Simulation summary

r²SCAN gives Mg4Pd3Zn (P4/mmm, No. 123) (remark: metallic, and in good metals electrons carry most of the heat) a bulk-to-shear modulus ratio of 2.50, a speed of sound (longitudinal) of 4.64 km s⁻¹, a shear wave velocity of 2.37 km s⁻¹, an average acoustic velocity of 2.66 km s⁻¹, a Debye temperature TD of 314 K and a lower limit of lattice thermal conductivity of 0.82 W/(m·K).

r²SCAN+rVV10 predicts that CuCl(111)A (F-43m) grown on HfS2(0001) (P-3m1) has a separation work of 0.58 J m-2 and a closest atomic contact across the interface of 2.19 angstrom.

r²SCAN predicts that the (11-20) surface of Mn3CoPd2 (P-3m1) has a vacuum work function of 4.35 eV.

r²SCAN gives CuNi2AuIn2 (Cmmm) (on the lattice of PdNi2AuIn2) an optical reflectivity at a wavelength of 589 nm of 58.63 %, an index of refraction n for 589 nm light of 2.343, an extinction coefficient κ (λ = 589 nm) of 3.388, an index of refraction n for 193 nm light of 1.046 and an extinction coefficient κ (λ = 193 nm) of 1.794.